At the r2SCAN+U level, chromium(III) arsenate (CrAsO4) in Imma, no. 74 shows a magnetic polarization J of 0.15 T.
At the r²SCAN level, Cu2AlF6 in Pnnm shows a magnetic polarization J of 0.11 T.
According to r²SCAN, Rb4K2Hg2O in C2/m, no. 12 has a magnetic polarization J of 0.012 T.
According to r2SCAN+U+rVV10, Rb3NaTi2Cl9 in Cm, no. 8 has a magnetic polarization J of 0.089 T.
At the r2SCAN+U level, NiMn3Cr2(PO4)6 in P1 shows a magnetic polarization J of 0.20 T.
According to r²SCAN, CaNiRuAs2 in I-4m2, no. 119 has a magnetic polarization J of 0.049 T and a spin polarization at the Fermi level of 35 %.
At the r²SCAN level, CoNi2Pt in I4/mmm shows a magnetic polarization J of 0.95 T and a spin polarization at the Fermi level of -72 %.
At the r²SCAN level, Sr2CuPoO6 in I4/m, no. 87 shows a magnetic polarization J of 0.088 T.